Simulation summary

Experimentally, Au (Fm-3m) has a cohesive energy of 3.82 eV per atom (heat of atomization). Experimentally, Au (ccp, Fm-3m) has a density of 19.32 g/cm³ (293 K). r2SCAN meta-GGA gives body-centered cubic gold a ρ of 18.55 g/cm³, an energy above the lowest-energy combination of other phases of 22 meV per atom, an atomisation energy per atom of 3.37 eV per atom and a Fermi-level density of states of 0.27 per eV per atom.
r2SCAN meta-GGA gives CdGaAsS (R3m, #160) a ρ of 5.02 g/cm³, an energy above the lowest-energy combination of other phases of 12 meV per atom and an atomisation energy per atom of 3.05 eV per atom.
r2SCAN meta-GGA predicts that MnRuAs4 (P2_12_12, #18) has a ρ of 7.25 g/cm³, an energy above the lowest-energy combination of other phases of 24 meV per atom and an atomisation energy per atom of 3.84 eV per atom.
r2SCAN meta-GGA gives GeSi5 (Imm2, #44) a ρ of 2.877 g/cm³, an average distance from each atom to its closest neighbor of 2.360 angstrom, a unit-cell parameter a of 3.871 angstrom, a lattice constant b of 11.61 angstrom, a lattice parameter c of 5.473 angstrom and an average Ge-site bond length (4 nearest neighbors) of 2.397 angstrom.
r2SCAN+rVV10 predicts that amorphous Ge37Se57Te6 (remark: a learned potential made the glass) has a mass density of 4.421 g/cm³, an elastic modulus (E) of 19.664 GPa, a mean coordination number ⟨r⟩ of 2.713, an average nearest-neighbor bond length of 2.417 angstrom and a ΔE_form of -0.167 eV per atom.
r2SCAN meta-GGA predicts that Mo4Ni3 (P6/mmm) has a ρ of 10.01 g/cm³, an average distance from each atom to its closest neighbor of 2.449 angstrom, a unit-cell parameter a of 4.732 angstrom, a lattice parameter c of 4.790 angstrom and a mean distance between the Mo site and its first-shell neighbors of 2.797 angstrom.
r2SCAN meta-GGA predicts that Ti4Fe3Ir (P4/mmm, #123) has a ρ of 8.38 g/cm³.
When GaP (F-43m) is measured, the density is 4.13 g/cm³ (theoretical density) and the cohesive energy is 3.56 eV per atom (bulk 3D crystal). r2SCAN meta-GGA gives 6H-GaP (P63mc) a ρ of 4.13 g/cm³, an energy above the lowest-energy combination of other phases of -456 meV per atom and an atomisation energy per atom of 3.64 eV per atom.
r2SCAN meta-GGA predicts that Hf3Os2InBi (I4/mmm, #139) has a ρ of 14.24 g/cm³, an energy above the lowest-energy combination of other phases of 42 meV per atom, an atomisation energy per atom of 6.23 eV per atom and a Fermi-level density of states of 0.23 per eV per atom.
r2SCAN meta-GGA gives TaPt2Cu (Pmmm, #47) a ρ of 17.73 g/cm³, an average distance from each atom to its closest neighbor of 2.719 angstrom, a unit-cell parameter a of 2.805 angstrom, a lattice constant b of 3.809 angstrom, a lattice parameter c of 5.562 angstrom and an average Ta-site bond length (12 nearest neighbors) of 2.775 angstrom.
r2SCAN meta-GGA predicts that TiVAl2 (P4/mmm, #123) has a ρ of 4.12 g/cm³, an energy above the lowest-energy combination of other phases of 28 meV per atom, an atomisation energy per atom of 4.51 eV per atom and a Fermi-level density of states of 0.49 per eV per atom.
r2SCAN meta-GGA predicts that YGaGe (I41md) has a ρ of 6.22 g/cm³.
a learned potential gives amorphous Sr0.45Si0.39Al0.16O1.47 a mass density of 3.492 g/cm³, a total atom concentration of 66.407 atoms/nm³ and a cation coordination number (average) of 5.307.
r2SCAN meta-GGA predicts that indium(III) arsenate (InAsO4) (P2_1/c, #14) has a ρ of 6.53 g/cm³, an energy above the lowest-energy combination of other phases of 98 meV per atom and an atomisation energy per atom of 4.27 eV per atom.
r2SCAN+rVV10 predicts that strontium tetrachloroaluminate (SrAl2Cl8) (I4_1/acd, #142) has a ρ of 2.18 g/cm³.
r2SCAN meta-GGA gives Zr2NiAs2 (P6_3/mmc, #194) a ρ of 7.41 g/cm³, an energy above the lowest-energy combination of other phases of -32 meV per atom, an atomisation energy per atom of 5.50 eV per atom and a Fermi-level density of states of 0.16 per eV per atom.
r2SCAN+rVV10 predicts that amorphous Al0.55La0.23Mg0.22OxNy (N/(N+O) = 0.07) (remark: a learned potential made the glass) has a mass density of 4.07 g/cm³.
r2SCAN+rVV10 gives Hf2VSe6 (C2/m, #12) a ρ of 6.69 g/cm³.
r2SCAN+rVV10 gives amorphous Si77Y23 oxide (remark: a learned potential made the glass) a mass density of 2.91 g/cm³.
r2SCAN meta-GGA gives Sc2PdGa (Pmma, #51) a ρ of 6.03 g/cm³.
r2SCAN meta-GGA gives In2MoO6 (P2_1/c, #14) (NSP calculation) a ρ of 5.53 g/cm³ and an atomisation energy per atom of 4.97 eV per atom.
r2SCAN meta-GGA gives Ag3CuZn4Ge2Si2Te12 (P1) a ρ of 5.39 g/cm³, an energy above the lowest-energy combination of other phases of 46 meV per atom and an atomisation energy per atom of 2.83 eV per atom.
r2SCAN+U+rVV10 predicts that Ba2SrNi3O9 (R-3c, #167) has a ρ of 6.21 g/cm³ and an energy above the lowest-energy combination of other phases of 73 meV per atom.
r2SCAN meta-GGA gives CdGaON (P-3m1, #164) a ρ of 7.03 g/cm³ and an atomisation energy per atom of 3.64 eV per atom.
r2SCAN+U gives Ni13O20 (P-1, #2) a ρ of 5.94 g/cm³.
r2SCAN meta-GGA predicts that GaHfTe (P4/nmm) has a ρ of 9.70 g/cm³, an energy above the lowest-energy combination of other phases of 120 meV per atom, an atomisation energy per atom of 4.45 eV per atom and a Fermi-level density of states of 0.43 per eV per atom.
r2SCAN meta-GGA predicts that BaRh2Si9 (C2/c, #15) has a ρ of 4.75 g/cm³, an energy above the lowest-energy combination of other phases of 11 meV per atom and an atomisation energy per atom of 4.97 eV per atom.
Measurements on Be2GeO4 (R-3) find a density of 3.868 g/cm³. r2SCAN meta-GGA predicts that Be2GeO4 (I-42d, #122) has a ρ of 4.21 g/cm³, an energy above the lowest-energy combination of other phases of 63 meV per atom and an atomisation energy per atom of 5.66 eV per atom.
r2SCAN meta-GGA gives η-Mo3Fe3N (Fd-3m, #227) a ρ of 9.01 g/cm³, an energy above the lowest-energy combination of other phases of 21 meV per atom, an atomisation energy per atom of 5.22 eV per atom and a Fermi-level density of states of 0.77 per eV per atom.
r2SCAN+rVV10 gives amorphous Al0.53Hf0.29Si0.18O1.735 (remark: a learned potential made the glass) a mass density of 5.07 g/cm³.
r2SCAN meta-GGA gives NaGdO2 (I4_1/amd, #141) a ρ of 6.22 g/cm³, an energy above the lowest-energy combination of other phases of -117 meV per atom and an atomisation energy per atom of 5.65 eV per atom.
r2SCAN+rVV10 gives amorphous Ge38Se34S28 (remark: a learned potential made the glass) a mass density of 3.774 g/cm³, an elastic modulus (E) of 21.802 GPa, a mean coordination number ⟨r⟩ of 2.713, an average nearest-neighbor bond length of 2.333 angstrom and a ΔE_form of -0.222 eV per atom.